Computed values

With PBEsol+DMFT, we obtain for CsRbMgCrH6 (P3m1) a calculated energy band gap of 0.6 eV. Calculations on Ca1 In1 Se2 (P4/mmm) with r2SCAN+rVV10 yield a formation energy from the elements of -1.4 eV/atom. Calculations on holes in Cu2 Hf1 S3 (P2₁/m) with r2SCAN + spin-orbit coupling (remark: The undoped crystal's own electrons and holes change the coefficient by 10 μV/K or more up to 10¹⁸ per cm³ at 600 K and up to 10¹⁹ at 900 K, and the second set's often at heavier doping and lower temperature too. Those values hang on the gap, and on giving electrons and holes the same relaxation time. r2SCAN usually makes a gap too narrow) yield a highest power factor normalised by the relaxation time at 300 K of 6.2 ×10¹⁰ W/(m K² s), a highest power factor normalised by the relaxation time at 600 K of 18 ×10¹⁰ W/(m K² s) and a highest power factor normalised by the relaxation time at 900 K of 33 ×10¹⁰ W/(m K² s). Calculations on C1 Ti1 V1 (I4̄2d) with r2SCAN meta-GGA yield a median-to-maximum ratio of the plasma frequencies along the three principal axes of 0.73, a solar absorption efficiency of a flat surface of 45 %, a visible light transmission (VLT) at 200 nm film thickness of 0.00 %, a plasmonic figure of merit −ε′/ε″ at 555 nm of 0.00, a reflectance at 555 nm of 51 % and a polarization contrast in reflectance at 555 nm of 6 points. With r2SCAN+rVV10, we obtain for C₁₀H₇Br₅O₂ (Cc) a hole mass along the a-axis of 2.0 mₑ and a m*h,b of 28 mₑ. With HSE06 hybrid DFT, we obtain for a (001)-oriented surface of As4 Be2 Ge1 Si1 (I4̄) (top layer a half-occupied layer of As, then BeSi, from the bulk band edges) an E_vac − E_VBM of 5.7 eV. With r2SCAN+rVV10, we obtain for Sc₀.₅Ta₀.₅O₂ glass (remark: a learned potential made the glass) a harmonic lattice specific heat CV at 500 K of 0.457 J g⁻¹ K⁻¹ and a harmonic lattice specific heat CV at 600 K of 0.473 J g⁻¹ K⁻¹. With r2SCAN meta-GGA, we obtain for Mg2PdBi2 (Ibam) an imaginary part of the interband dielectric function at 0.5 eV of 54, an imaginary part of the interband dielectric function at 0.75 eV of 36, an imaginary part of the interband dielectric function at 1 eV of 28, an imaginary part of the interband dielectric function at 1.25 eV of 22, an imaginary part of the interband dielectric function at 1.5 eV of 16 and an imaginary part of the interband dielectric function at 2 eV of 5.9. With r2SCAN+U, we obtain for Pb2MnTiO6 (I4mm) a crystal density of 8.64 g/cm3 and a formation energy ΔEcp relative to the most competing phases of 63 meV per atom. Calculations on Al5 Ti4 Zn1 (P4/m) with r2SCAN meta-GGA yield an elastic tensor component C16 of -7.1 GPa. Calculations on B1 Bi2 Hf6 (P6̄2m) with r2SCAN meta-GGA yield a N(EF) including spin-orbit coupling of 0.30 per eV per atom. With r2SCAN+rVV10 with HSE06 band edges, we obtain for a film of MgCl₂ (0001) on YVO₄ (100) a valence band offset of MgCl₂ with respect to YVO₄ of -0.449 eV and a conduction band offset of MgCl₂ with respect to YVO₄ of 2.10 eV. Calculations on Ce1 Hg4 Pb1 (P6/mmm) with r2SCAN meta-GGA yield a cohesive energy of 1.75 eV/atom, a crystal density of 12.38 g/cm3 and an E_form (SOC) of -0.352 eV/atom. Calculations on C4 Hf1 Ta5 (C2/m) with r2SCAN meta-GGA yield a N(EF) including spin-orbit coupling of 0.28 per eV per atom and a cohesive energy per atom with spin-orbit coupling (SOC) of 8.10 eV/atom. With r2SCAN+rVV10, we obtain for Ba1 Cl4 Cs2 (Pbam) a ⟨V_Bader⟩(Cs) of 38.1 Å^3, a ⟨V_Bader⟩(Ba) of 28.2 Å^3 and a ⟨V_Bader⟩(Cl) of 38.0 Å^3. With BEEF-vdW, we obtain for NaLi3B2F10 (C2/m) a calculated minimum direct band gap of 7.365 eV. With DFT-LDA, we obtain for Fe2 Sc1 Ti1 (P4/mmm) a DOS near EF (about ±0.2 eV) of 0.892 states/eV per atom, a mean carrier speed at the Fermi energy of 2.973 10⁵ m/s, a spin polarisation of the electronic states near the Fermi level of -32.46 % and a highest spin magnetic moment among all atomic sites of 0.257 Bohr magnetons. With r2SCAN+rVV10, we obtain for P42/mnm NiF2(100) on I41/amd HfSiO4(110) an ideal work of separation of 2.00 J m⁻², a minimum atom–atom distance between film and substrate of 2.01 Å and an interfacial dipole shift of -0.23 eV. Calculations on alpha-Cu₂V₂O₇ with r2SCAN meta-GGA yield an electric field gradient Vzz at Cu of -13.4 ×10²¹ V/m², a quadrupole asymmetry parameter for copper of 0.39, an absolute value of eQV_zz/h at the copper nucleus of 71.4 MHz, a highest Cu NQR frequency of 36.6 MHz, an electric field gradient Vzz at V of 4.19 ×10²¹ V/m² and a quadrupole asymmetry parameter for vanadium of 0.58. With r2SCAN+rVV10 with HSE06 band edges, we obtain for a Li-on-Zn substitution in Mg3 Se4 Zn1 (P4̄3m) (remark: further charges may be stable) a (−1/0) charge transition level above the VBM of 0.81 eV and a (−1/0) charge transition level below the CBM of 2.44 eV. With r2SCAN+rVV10, we obtain for C₉H₁₀AsNO₄ (P1̄) an energy above hull (E_hull) of 225 meV per atom, a cohesive energy of 4.82 eV/atom and a crystal density of 1.87 g/cm3. With r2SCAN meta-GGA, we obtain for Ca3 In2 Rh2 (Pbcm) a DOS at the Fermi level of 0.52 per eV per atom. Calculations on F6 Na1 Rb1 Ti1 (P312) with r2SCAN meta-GGA yield a mean atomic volume of 18 Å3/atom. With r2SCAN meta-GGA, we obtain for Ge2 Pd4 Y1 (P4₂/mnm) an elastic tensor component C11 of 169 GPa, an elastic tensor component C12 of 128 GPa, an elastic tensor component C13 of 128 GPa, an elastic tensor component C33 of 198 GPa, an elastic tensor component C44 of 60.2 GPa and an elastic tensor component C66 of 47.9 GPa.